{"compound": "Ni6GeAs", "space_group": "P4/mmm", "method": "r2SCAN", "perceptual lightness L*": 85, "CIELAB a*": 0.00, "CIELAB yellow-blue coordinate b*": 9, "CIELAB chroma C*": 9}
{"compound": "PtMg3La", "space_group": "P21/m", "method": "r2SCAN", "perceptual lightness L*": 84, "CIELAB a*": 1, "CIELAB yellow-blue coordinate b*": 4, "CIELAB chroma C*": 4}
{"compound": "AgMgSrSi2", "space_group": "I-4m2", "method": "r2SCAN", "perceptual lightness L*": 71, "CIELAB a*": -1, "CIELAB yellow-blue coordinate b*": -1, "CIELAB chroma C*": 1}
{"compound": "GaMg2Sr", "space_group": "P4/nmm", "method": "r2SCAN", "perceptual lightness L*": 86, "CIELAB a*": -3, "CIELAB yellow-blue coordinate b*": -1, "CIELAB chroma C*": 3}
{"compound": "SnGa2Sb", "space_group": "I-42d", "method": "r2SCAN+rVV10", "perceptual lightness L*": 61, "CIELAB a*": 3, "CIELAB yellow-blue coordinate b*": -8, "CIELAB chroma C*": 8}
{"compound": "Ag2SmSi2", "space_group": "I4/mmm", "method": "r2SCAN", "perceptual lightness L*": 73, "CIELAB a*": 3, "CIELAB yellow-blue coordinate b*": 0.00, "CIELAB chroma C*": 3}
{"compound": "MgPdAl", "space_group": "Pnma", "method": "r2SCAN", "perceptual lightness L*": 86, "CIELAB a*": -5, "CIELAB yellow-blue coordinate b*": 18, "CIELAB chroma C*": 19}
{"compound": "PtErAs", "space_group": "P63/mmc", "method": "r2SCAN", "perceptual lightness L*": 71, "CIELAB a*": 3, "CIELAB yellow-blue coordinate b*": 2, "CIELAB chroma C*": 4}